r²SCAN predicts that InAlSi2O6 in Cc has a magnetic moment of 0.00 μB/formula unit.
r²SCAN gives TaMnSi2 in Immm a net moment per formula unit of 0.00 μB.
vdW-DF3-opt2 gives ZrSnTe in P4/nmm a net moment per formula unit of 0.00 μB.
r²SCAN predicts that Na3TbTl4 in I-4m2 (remark: 4f moments left out) has a net magnetic moment per formula unit of 0.00 μB.
r2SCAN+U+rVV10 gives CoHfSnO6 in P6322 a magnetic moment per formula unit of 0.00 μB.
GGA-PBEsol predicts that MnBiO3 in Pm-3m (remark: another spin order may be lower) has a total spin moment per formula unit of 3.69 μB.
r²SCAN gives K4BeSb2 in R-3m a total spin moment of 0.00 μB/formula unit.
r²SCAN predicts that TaFeRh6 in P4/mmm has a net moment per formula unit of 3.94 μB.